crystal; space group; case; functional; remark; result
In4BAs4Sb; R3m; -; DFT-r2SCAN; -; lowest ω_opt(Γ) (< 0 if imaginary) 32.39 cm^-1
Sc2PtAs; Amm2; -; DFT-r2SCAN; -; "volume-specific absorption cross-section σ_abs/V of a small sphere in H₂O (400–700 nm) 11 μm²/μm³; volume-specific absorption cross-section σ_abs/V of a small sphere in H₂O (700–1350 nm) 6.2 μm²/μm³"
R-niobium(V) oxide; C2/m, monoclinic; C replacing O, Wyckoff site 2a, x = 0, y = 0, z = 0; DD-RSH-CAM; -; full width at half maximum of the emission band at 300 K for hole capture at charge +3 0.79 eV
AlLa₂N₅W; I4mm, tetragonal; -; DFT-r2SCAN; -; formation energy per atom -1.20 eV/atom
diamond cubic Si; Fd-3m; -; r2SCAN + spin-orbit coupling; The undoped crystal's own electrons and holes change the coefficient by 10 μV/K or more up to 10¹⁹ per cm³ at 900 K, and the second set's often at heavier doping and lower temperature too. Those values hang on the gap, and on giving electrons and holes the same relaxation time. r2SCAN usually makes a gap too narrow. HSE06 gives these bands a gap of 1.13 eV; "intrinsic Seebeck coefficient at 600 K -55 μV K⁻¹; intrinsic Seebeck coefficient at 900 K -35 μV K⁻¹"
alpha-tin monoxide; P4/nmm, tetragonal; Na replacing Sn paired with K replacing Sn; DFT-HSE06; -; net magnetic moment of the defect with charge -2 0 μB
C2H8ONI; P-1; -; r2SCAN+rVV10; -; "average net Bader charge per C atom 0.39 e; average net Bader charge per H atom 0.28 e; average net Bader charge per O atom -1.18 e; average net Bader charge per N atom -1.15 e; average net Bader charge per I atom -0.71 e"
AuCoFe₂N; P4/mmm, tetragonal; -; DFT-r2SCAN; -; "Fe 3d PDOS at E_F (states/eV/Fe atom) 1.10; Co 3d PDOS at E_F (states/eV/Co atom) 0.74; Au 5d PDOS at E_F (states/eV/Au atom) 0.11; N 2p PDOS at E_F (states/eV/N atom) 0.13"